Crystal & Space group & System & Method & Result \\
\hline
Ca3(BO3)As & P63/mmc & electrons & HSE06 + SOC & thermopower at 300 K for a doping level of 1e+18 cm⁻³ -338 μV K⁻¹; thermopower at 300 K for a doping level of 1e+19 cm⁻³ -155 μV K⁻¹; thermopower at 300 K for a doping level of 1e+20 cm⁻³ -66 μV K⁻¹; thermopower at 300 K for a doping level of 1e+21 cm⁻³ -53 μV K⁻¹ \\
ZnHf6N3 & P21/m & - & r²SCAN & lowest formation energy of an AB + BA antisite defect pair 3.40 eV \\
cubic strontium titanate (110) deposited on palmierite-type strontium orthovanadate (01-12) & - & - & r2SCAN+rVV10 & work of separation 1.31 J/m2; minimum interfacial distance 2.27 angstrom; interface dipole barrier 0.90 eV \\
Ga2MgSc & P4/mmm, #123 & - & r²SCAN & CIE 1976 lightness 84; a* value -2; b* (CIELAB color) 0.00; metric chroma C*ab 2 \\